Calculated properties

| Crystal | Symmetry | Case | experimental value | Theory | Result |
|---|---|---|---|---|---|
| CaSe2 | I4/mcm | at 300 K | - | r²SCAN | κL ∥ a (within one 100 nm grain) 2.7 W/m·K; lattice contribution to the thermal conductivity along b within one grain of size 100 nm 2.7 W/m·K; phonon thermal conductivity in the c direction inside one 100 nm grain 2.1 W/m·K |
| TlGaMo2O8 | P-3m1 | - | - | r²SCAN | zz component of the Tl electric-field-gradient tensor in its principal axis system -9.89 ×10²¹ V/m²; EFG asymmetry parameter η at the Tl site 0.00; zz component of the Ga electric-field-gradient tensor in its principal axis system -0.38 ×10²¹ V/m²; EFG asymmetry parameter η at the Ga site 0.00; Ga NQCC (absolute value) 1.56 MHz; position of the highest-frequency peak in the gallium NQR spectrum 0.779 MHz |
| TlSrNpBr6 | P-31c | - | - | r2SCAN+U | Tl 6s orbital occupancy per atom 2.0; thallium 6s band centre (filled states only, valence band top at zero) -4.10 eV; Tl 6p orbital occupancy per atom 0.7; Np 6d orbital occupancy per atom 1.7; Np 5f orbital occupancy per atom 4.2; neptunium 5f band centre (filled states only, valence band top at zero) -0.30 eV |
| Se | Cmme | at 3 GPa | Se (phase not stated) at ambient pressure: density 4.79 g/cm³ (at STP) | r2SCAN+D3(BJ) | a 4.083 Å; lattice parameter b 9.809 Å; cell parameter along the c axis 5.144 Å; ρ 5.092 g/cc; mean NN distance 2.151 Å; distance from selenium to the closest atom in its first coordination shell 2.151 Å |